First-principles data

- RuS2(100) on top of Si(110), coincidence cell 2: r2SCAN+rVV10 interface separation energy 2.16 J m-2, shortest interfacial contact distance 2.20 Å, interface dipole potential -0.520 eV
- HfNbSn (I4mm, no. 107): r2SCAN minimum niobium–tin bond distance d_min 2.97 Å, minimum hafnium–niobium bond distance d_min 2.99 Å
- AgPd2S3 (P-3m1, no. 164): r2SCAN electron effective mass m* 0.21 mₑ
- half-Heusler ScNiSb: r2SCAN shear modulus μ 74 GPa, E 183 GPa